r2SCAN run on RhTaP (P6̄2m) finished: imaginary part of the interband dielectric function at 3 eV = 15, imaginary part of the interband dielectric function at 5 eV = 12
r2SCAN+rVV10 run on La8NSe4S3 (R-3m) finished: imaginary part of the interband dielectric function at 0.5 eV = 71, imaginary part of the interband dielectric function at 0.75 eV = 46, imaginary part of the interband dielectric function at 1 eV = 24, imaginary part of the interband dielectric function at 1.25 eV = 10, imaginary part of the interband dielectric function at 1.5 eV = 5.1, imaginary part of the interband dielectric function at 2 eV = 2.1